{"formula": "Y2Ru", "sg": "Pnma", "xc": "DFT-r2SCAN", "total magnetic moment [μB/formula unit]": 0.00}